Cl1 I1 N2 Si2 (space group P21) by r2SCAN+rVV10 -> crystal density 3.36 g cm⁻³, energy above the lowest-energy combination of other phases 31 meV per atom, cohesive energy per atom 4.82 eV per atom
Al8 Mn5 (space group I4/mmm) by r²SCAN -> largest atom-resolved magnetic moment 4.19 μB, saturation magnetisation μ_0M_s 0.34 T, abs(P(E_F)) 18 %, ferromagnetic stabilization energy relative to the lowest competing magnetic order -25 meV per magnetic atom
CaZn2As2 (space group P-3m1) by HSE06 -> magnetic moment per atom 0.00 μ_B/atom
Ge1 H3 Rb1 (space group P21/m) by G0W0 with spin-orbit coupling -> calculated band gap 4.46 eV
Bi7 Br3 Se9 (space group P3) by HSE06 -> calculated band gap 1.64 eV
Hg15 Mn2 O3 (space group C2/m) by r²SCAN -> average volume per atom 22.1 Å³/atom
Al1 Cu1 Ti2 (space group P3m1) by EAM (force field) -> arithmetic mean of the Voigt and Reuss shear moduli 29.75 GPa, E_Hill 80.22 GPa, elastic tensor component C11 137.7 GPa, elastic tensor component C12 82.76 GPa, elastic tensor component C13 53.72 GPa, elastic tensor component C33 139.6 GPa
C1 Cl4 Gd3 (space group P3m1) by r2SCAN+rVV10 -> average volume per atom 23.7 Å³/atom
U2Ni2In (space group P4/mbm) by r²SCAN -> crystal density 11.94 g cm⁻³, energy above the lowest-energy combination of other phases 99 meV per atom, cohesive energy per atom 4.72 eV per atom, density of states at the Fermi energy 1.19 per eV per atom
LiCu2 (space group I4/mmm) by r²SCAN -> average volume per atom 12.1 Å³/atom
Be1 Ca2 Ir2 (space group C2/c) by r²SCAN -> crystal density 8.22 g cm⁻³, cohesive energy per atom 4.88 eV per atom, density of states at the Fermi energy 0.43 per eV per atom
Ca1 Cl1 F1 (space group Pnma) by PBE -> crystal density 2.46 g cm⁻³, cohesive energy per atom 4.65 eV per atom
Bi1 Fe1 O4 (space group Cmmm) by r²SCAN -> magnetic moment per atom 0.00 μ_B/atom
S1 Se1 Sn1 Sr1 (space group P4mm) by r2SCAN+rVV10 -> crystal density 4.74 g cm⁻³, energy above the lowest-energy combination of other phases 23 meV per atom, cohesive energy per atom 4.24 eV per atom
NaGe2 (space group P-3m1) by PBEsol -> bulk modulus 34 GPa
Fe2 Ir5 Sc1 (space group I4/mmm) by r²SCAN -> E_f -0.40 eV per atom
Li4TcRhSi2 (space group R3m) by r²SCAN -> magnetic moment per atom 0.00 μ_B/atom
Rb2 Sn1 Te5 (space group I4/mcm) by PBE -> conduction-band effective mass 0.47 m_0
I3 Li1 (space group C2) by r2SCAN+D4 -> magnetic moment per atom 0.00 μ_B/atom
Na2Ta3W6H11 (space group Imm2) by r²SCAN -> crystal density 12.34 g cm⁻³, cohesive energy per atom 4.56 eV per atom, density of states at the Fermi energy 0.20 per eV per atom
Br1 I1 V1 (space group Pca21) by r²SCAN -> average volume per atom 28.2 Å³/atom
ordered Cd0.75Zn0.25S (space group P-43m), V_Cd[0], 32-atom supercell, referenced to the pure elements by r²SCAN -> ΔE_f 4.49 eV
Ba3 Ir2 O9 (space group R-3m), transition: Néel by r2SCAN linear response, mean field -> Néel temperature in the mean-field approximation (linear response) 357 K
Heusler Ni2TiGa (space group Fm-3m) by r²SCAN -> crystal density 7.87 g cm⁻³, energy above the lowest-energy combination of other phases -42 meV per atom, cohesive energy per atom 4.76 eV per atom, density of states at the Fermi energy 0.84 per eV per atom